Calculated properties

KSmO2 in R-3m, O vacancy; the study of a defect (r²SCAN, against HSE06's band edges); energy to form one oxygen vacancy in the most reducing (O-poor) limit, with the Fermi level at the centre of the band gap: 0.72 eV